Tl2PbTe2 (R-3m) | r²SCAN+rVV10 | principal component of the electric field gradient at the thallium site: -0.82 ×10²¹ V/m² | asymmetry parameter of the electric field gradient at Tl: 0.12 | principal component of the electric field gradient at the lead site: 1.17 ×10²¹ V/m² | asymmetry parameter of the electric field gradient at Pb: 0.29 | principal component of the electric field gradient at the tellurium site: -6.20 ×10²¹ V/m² | asymmetry parameter of the electric field gradient at Te: 0.02
Na4ScPa3Se8 (R-3m) | r²SCAN+rVV10 | principal component of the electric field gradient at the scandium site: -0.44 ×10²¹ V/m² | asymmetry parameter of the electric field gradient at Sc: 0.00 | Sc quadrupolar coupling magnitude: 2.32 MHz | highest zero-field quadrupole resonance frequency of the Sc nuclei: 0.497 MHz
CsAgYBr6 (C2) | r²SCAN+rVV10 | principal component of the electric field gradient at the yttrium site: -4.14 ×10²¹ V/m² | asymmetry parameter of the electric field gradient at Y: 0.12
CaI2·2H2O (C2/m) | r²SCAN+rVV10 | principal component of the electric field gradient at the calcium site: -4.60 ×10²¹ V/m² | asymmetry parameter of the electric field gradient at Ca: 0.07 | Ca quadrupolar coupling magnitude: 4.54 MHz | highest zero-field quadrupole resonance frequency of the Ca nuclei: 0.971 MHz | principal component of the electric field gradient at the oxygen site: -15.3 ×10²¹ V/m² | asymmetry parameter of the electric field gradient at O: 0.73
Hg2CdZnS4 (I-42m) | r2SCAN | principal component of the electric field gradient at the sulfur site: -2.08 ×10²¹ V/m² | asymmetry parameter of the electric field gradient at S: 0.61 | S quadrupolar coupling magnitude: 3.49 MHz | highest zero-field quadrupole resonance frequency of the S nuclei: 1.85 MHz
La2ScIn (P4/mmm) | r2SCAN | principal component of the electric field gradient at the lanthanum site: 13.1 ×10²¹ V/m² | asymmetry parameter of the electric field gradient at La: 0.97 | La quadrupolar coupling magnitude: 65.2 MHz | highest zero-field quadrupole resonance frequency of the La nuclei: 12.6 MHz | principal component of the electric field gradient at the scandium site: -0.33 ×10²¹ V/m² | asymmetry parameter of the electric field gradient at Sc: 0.00
FeAuF6 (R-3) | r²SCAN+U | principal component of the electric field gradient at the iron site: -0.61 ×10²¹ V/m² | asymmetry parameter of the electric field gradient at Fe: 0.00 | principal component of the electric field gradient at the fluorine site: 17.0 ×10²¹ V/m² | asymmetry parameter of the electric field gradient at F: 0.24
KBePO4 (Pna21) | r2SCAN | principal component of the electric field gradient at the potassium site: 2.01 ×10²¹ V/m² | asymmetry parameter of the electric field gradient at K: 0.71 | K quadrupolar coupling magnitude: 2.94 MHz | highest zero-field quadrupole resonance frequency of the K nuclei: 1.59 MHz | principal component of the electric field gradient at the beryllium site: 0.093 ×10²¹ V/m² | asymmetry parameter of the electric field gradient at Be: 0.38